Calculated properties

r2SCAN meta-GGA run on CrAg3Se4 [P-43m] finished: E_f = -0.2 eV/atom